Crystal & Symmetry & System & Method & Result \\
\hline
wurtzite BN & - & hydrogen at an interstitial site (Hᵢ) & the study of a defect in DD-RSH-CAM (with r2SCAN's lattice and size correction) & DD-RSH-CAM donor ionization energy 3.17 eV; defect acceptor level above the VBM (DD-RSH-CAM) 4.21 eV; min(E_T − E_V, E_C − E_T) for the deepest defect level in DD-RSH-CAM 3.17 eV; H⁺ interstitial formation energy for E_F at the top of the valence band (DD-RSH-CAM, chemical potential set by H₂ gas) 1.67 eV \\
Ti₂RuB₂ & P4/mbm, No. 127 & - & DFT-r2SCAN & B–B nearest-neighbor distance 1.81 Å; d_NN(Ti–B) 2.35 Å; d_NN(Ru–B) 2.37 Å \\